Simulation summary

With r2SCAN+DMFT at 600 K with a fixed double counting, paramagnetic, with an assumed rate for phonons, we obtain for the titanium iron hydride Ti₆Fe₆H in P4/mmm, tetragonal (double counting: fixed, bands: r2scan, kelvin: 600) (remark: with mostly assumed scattering) a resistivity at 600 K by DMFT of 79 μΩ cm and a Seebeck coefficient at 600 K by DMFT of 14 μV/K.